DFT results

At the HSE06 hybrid DFT level, GeSi2O6 (C2/c) shows a calculated bandgap energy of 6.6 eV.